{"formula": "In2CrF5", "sg": "P-1", "xc": "r2SCAN+U", "stiffness coefficient c11 [GPa]": 45.5, "stiffness coefficient c12 [GPa]": 12.1, "stiffness coefficient c13 [GPa]": 8.0, "stiffness coefficient c22 [GPa]": 80.8, "stiffness coefficient c23 [GPa]": 10.2, "stiffness coefficient c33 [GPa]": 6.8}
{"formula": "Hf3Ni2RhGa3", "sg": "P-62m", "xc": "DFT-r2SCAN", "stiffness coefficient c11 [GPa]": 273, "stiffness coefficient c12 [GPa]": 109, "stiffness coefficient c13 [GPa]": 135, "stiffness coefficient c33 [GPa]": 200, "stiffness coefficient c44 [GPa]": 102}
{"formula": "ScGaO3", "sg": "P63cm", "xc": "DFT-r2SCAN", "stiffness coefficient c11 [GPa]": 295, "stiffness coefficient c12 [GPa]": 150, "stiffness coefficient c13 [GPa]": 142, "stiffness coefficient c33 [GPa]": 325, "stiffness coefficient c44 [GPa]": 119}
{"formula": "MoN", "sg": "Pnma", "xc": "DFT-r2SCAN", "stiffness coefficient c11 [GPa]": 745, "stiffness coefficient c12 [GPa]": 215, "stiffness coefficient c13 [GPa]": 260, "stiffness coefficient c22 [GPa]": 626, "stiffness coefficient c23 [GPa]": 173, "stiffness coefficient c33 [GPa]": 527}
{"formula": "Zr5CS5", "sg": "C2/m", "xc": "DFT-r2SCAN", "stiffness coefficient c46 [GPa]": 1.2}
{"formula": "Bi2MgRhO6", "sg": "P21/c", "xc": "DFT-r2SCAN", "stiffness coefficient c11 [GPa]": 210, "stiffness coefficient c12 [GPa]": 78.1, "stiffness coefficient c13 [GPa]": 58.2, "stiffness coefficient c22 [GPa]": 178, "stiffness coefficient c23 [GPa]": 69.7, "stiffness coefficient c33 [GPa]": 191}
{"formula": "InK2P2S7", "sg": "C2/m", "xc": "r2SCAN+rVV10", "remark": "elastically unstable", "stiffness coefficient c44 [GPa]": -1.5, "stiffness coefficient c55 [GPa]": 11.7, "stiffness coefficient c66 [GPa]": 5.6, "stiffness coefficient c15 [GPa]": -2.0, "stiffness coefficient c25 [GPa]": 1.6, "stiffness coefficient c35 [GPa]": -0.1}
{"formula": "Mn4MgO4F6", "sg": "P1", "xc": "r2SCAN+U", "stiffness coefficient c45 [GPa]": 7.0, "stiffness coefficient c46 [GPa]": 1.2, "stiffness coefficient c56 [GPa]": 10.3}